DFT results

PbS₂ (P3̄m1, trigonal) by vdW-DF-cx => net magnetic moment 0.00 μB per formula unit
CoCuPt (I4mm, tetragonal) by DFT-r2SCAN (remark: another spin order may be lower) => net magnetic moment 2.26 μB per formula unit
Fe2PtB2 (P4/mbm) by r²SCAN+SOC (remark: another spin order may be lower) => net magnetic moment 5.42 μB per formula unit
Tl4TiO4 (P42/n) by DFT-r2SCAN => net magnetic moment 0.00 μB per formula unit
Ir₂O₆Pb (P3̄1m, trigonal) by DFT-r2SCAN => net magnetic moment 2.02 μB per formula unit
CoTl₃ (P4₂/mnm, tetragonal) by MS2 (remark: another spin order may be lower) => net magnetic moment 1.30 μB per formula unit
C₇Ta₈ (Fm3̄m, cubic) by DFT-r2SCAN => net magnetic moment 0.00 μB per formula unit
Cs₂Se₂SnTe (C2/m, monoclinic) by r²SCAN+rVV10 => net magnetic moment 0.00 μB per formula unit
AlAsV₆ (F4₁32, cubic) by DFT-r2SCAN (remark: the magnetic order is undecided) => net magnetic moment 0.53 μB per formula unit
Ca₂ClF₂K₂N (R3̄m, rhombohedral) by DFT-r2SCAN => net magnetic moment 0.00 μB per formula unit
AgO (P2₁/c, monoclinic) by DFT-HSE06 => net magnetic moment 0.00 μB per formula unit
AlAuBa₂ (R3m, rhombohedral) by r²SCAN+rVV10 => net magnetic moment 0.63 μB per formula unit